InSb2Se (space group C2/m) by r2SCAN+SOC (remark: The undoped crystal's own electrons and holes change the coefficient by 10 μV/K or more up to 10¹⁹ per cm³ at 300 K, up to 10²⁰ at 600 K and up to 10²⁰ at 900 K, and the second set's often at heavier doping and lower temperature too. Those values hang on the overlap, and on giving electrons and holes the same relaxation time. r2SCAN can close a real gap. HSE06 gives these bands a gap of 0.17 eV) -> undoped thermopower S at room temperature with relaxation time inversely proportional to the DOS -40 μV K⁻¹, undoped thermopower S at 900 K with relaxation time inversely proportional to the DOS 28 μV K⁻¹
C8H8BrNO2 (space group P21) by r2SCAN+rVV10 -> elastic constant C$_{46}$ -0.8 GPa
rhombohedral barium titanium oxide (space group R3m), lanthanum at the titanium position by r2SCAN with HSE06 band edges (remark: further charges may be stable) -> unpaired electron count at charge 0 1, unpaired electron count at charge -1 0.00
ordered Ga$_{0.5}$Al$_{0.5}$As (space group Pna2$_1$) by a search for surface states (r2SCAN) (remark: may differ on a face or cut of like energy) -> computed E$_g$(surface, semilocal) 1.46 eV
gamma-Sr$_2$GeSe$_4$ by r2SCAN -> powder SHG coefficient 20.3 pm/V, d$_{max}$ for E(2ω) ∥ E(ω) 31.2 pm/V, Miller δ 0.218 pm/V
CoPt$_6$In (space group P4/mmm), +1% biaxial strain parallel to (001), zero out-of-plane strain by r2SCAN (remark: not the ground state) -> magnetic moment per atom 0.43 μB per atom
Ti7Sn3O20 (space group Cmmm), electrons by HSE06+SOC -> Seebeck coefficient α for a doping density of 1e+18/cm³ at room temperature -520 μV K⁻¹, Seebeck coefficient α for a doping density of 1e+19/cm³ at room temperature -324 μV K⁻¹, Seebeck coefficient α for a doping density of 1e+20/cm³ at room temperature -146 μV K⁻¹, Seebeck coefficient α for a doping density of 1e+21/cm³ at room temperature -30 μV K⁻¹
I4/mmm NbPd3(101) on P63/mmc BN(0001) by r2SCAN+rVV10 -> shortest film–substrate distance 2.29 Å, interface dipole potential 0.545 eV
calcium tellurate (space group P2/c) by r2SCAN -> elastic constant C$_{46}$ -19.8 GPa
Pd$_2$S$_3$ (space group Cmcm) by r2SCAN+rVV10 -> hole DOS mass m$_{dh}$ 1.3 mₑ, 300 K effective density of valence-band states N$_V$ 3.6e+19 per cm³, energy separation between the two highest valence bands 0.53 eV
Sn$_2$Si$_3$Se$_6$ (space group C2) by r2SCAN -> lowest zone-centre optic mode frequency (negative when imaginary) -125.8 1/cm
FeB-type lanthanum monosilicide by r2SCAN -> a-axis CTE at room temperature 8.5 ppm/K, linear thermal expansion coefficient α$_b$ at room temperature 12.5 ppm/K, linear thermal expansion coefficient along the c axis at room temperature 8.6 ppm/K [observed: linear thermal expansion coefficient = 8.3 10⁻⁶/K (293 to 793 K)]